compound	symmetry	method	result
Ba2Au3As	Fmmm	r²SCAN	unit cell volume (48 atoms) 1349 Å³; volume per atom 28.10 Å³
Li2MnNiP2	P4/nmm	r²SCAN	unit cell volume 179.4 Å³; number of formula units Z 2
CuCdSnO4	Imma	r2SCAN+U	unit cell volume (Z = 4) 357.6 Å³; volume per atom 12.77 Å³
BiTaOF6	Cmme	r²SCAN	unit cell volume 556.2 Å³; number of atoms in the cell 36; volume per atom 15.45 Å³
Ca2ScS3	P-3m1	HSE	unit cell volume 124.8 Å³; number of atoms in the cell 6; volume per atom 20.80 Å³
PbWO4	I4_1/amd	GGA-PBE	unit cell volume (24 atoms) 431.0 Å³; volume per atom 17.96 Å³
Mg23Zn8GeS32	P-42m	r2SCANh	unit cell volume (64 atoms) 1408 Å³
hcp Zn	P63/mmc	PET-OMat-S (machine-learned potential)	unit cell volume (2 atoms) 30.13 Å³; volume per atom 15.07 Å³
Na5Ni3F18	C2	HSE	unit cell volume 716.6 Å³; number of formula units Z 2
SrAl4	I4/mmm	PET-OMat-S (machine-learned potential)	unit cell volume (Z = 2) 223.3 Å³
TiWO5	Cc	PET-MAD-S 1.6 (machine-learned potential)	unit cell volume (Z = 4) 318.6 Å³; volume per atom 11.38 Å³
D019 Ti3Sn	P63/mmc	PET-OMat-S (machine-learned potential)	unit cell volume 144.3 Å³; number of atoms in the cell 8; volume per atom 18.04 Å³
Ba2PbAs2O8	P1	SevenNet-0 (machine-learned potential)	unit cell volume 219.7 Å³; number of atoms in the cell 13
NaV(SO4)F2	P2_1/c	r2SCAN+U	unit cell volume (Z = 4) 428.4 Å³
HfZrCTe	P6_3mc	PET-MAD-S 1.6 (machine-learned potential)	unit cell volume 142.3 Å³; number of atoms in the cell 8; volume per atom 17.78 Å³
Y2TiAlC	P4/mmm	GGA-PBEsol	unit cell volume (5 atoms) 98.06 Å³